Calculated properties

Calculations on K2Cd3Bi4 in No. 64 with r2SCAN+rVV10 yield a conventional cell volume of 1102 Å³ and a number of formula units Z of 4.